Computed values

crystal, space group, system, method, Eg (G0W0/r2SCAN) [eV], G0W0/r2SCAN lowest spin-allowed direct bandgap [eV], spin splitting of the conduction band edge (r2SCAN+G0W0) [eV], quasiparticle spin splitting of the VB edge in r²SCAN-based G_0W_0 [eV]
tetragonal CrSbO4, "I4_1md, tetragonal", start: r²SCAN, G0W0@r2SCAN, 2.22, 2.71, 0.00, 0.00
trigonal CaMn2Sb2, "P-3m1, trigonal", start: r²SCAN, G0W0@r2SCAN, 0.94, 1.85, 0.00, 0.00
LiFe(PO4)F, P-1, start: r²SCAN, G0W0@r2SCAN, 4.14, 4.15, 0.00, 0.00
CrSCl, Pmmn, start: r²SCAN, G0W0@r2SCAN, 1.91, 2.00, 0.92, 0.56